Y₃Al₂Ge₄ (#12)
functional: r²SCAN
bulk resistivity times mean free path along the axis where the product is largest: 37.4 ×10⁻¹⁶ Ω m²

CdZn₂Sb₂ (#164)
functional: r²SCAN-L
electronic DOS in a window of about ±0.4 eV centered on the Fermi energy: 0.269 states/eV per atom

CaY₂ZrO₆ (#146), vacant oxygen site, Wyckoff 9b, (x, y, z) = (0.06, 0.67, 0.27)
functional: r²SCAN with HSE06 band edges
remark: further charges may be stable
ZPL for capture of a valence-band hole (initial charge state +1): 3.27 eV
average phonon energy for hole capture in charge state +1: 50 meV
PL peak position for radiative hole capture by the +1 charge state: 2.18 eV

MgCu₂SiSTe₃ (#8)
functional: PBEsol
average bond length from Cu to its 4 closest atoms: 2.487 angstrom